Compound & Symmetry & Case & Functional & Remark & ΔE$_f$ [eV] \\
\hline
Au-Cu-Al compound AuCu$_3$Al$_2$ & C2/c, #15 & neutral vacant Al site, 48-atom cell, from the pure elements & HSE06 & doubtful: it includes the strain energy of another functional's geometry & 1.3 \\